Within r2SCAN+D3(BJ)-ATM, monoclinic Ba2CdIn2O6 in C2/m is found to have a formation energy per atom of -1.86 eV per atom. Holes in Na2SnTeO6 in P21/c was studied in HSE06+SOC, where its Seebeck coefficient (1e+18 cm⁻³ doping, 600 K) equals 837 μV/K, its Seebeck coefficient (1e+19 cm⁻³ doping, 600 K) equals 639 μV/K, its Seebeck coefficient (1e+20 cm⁻³ doping, 600 K) equals 441 μV/K and its Seebeck coefficient (1e+21 cm⁻³ doping, 600 K) equals 244 μV/K.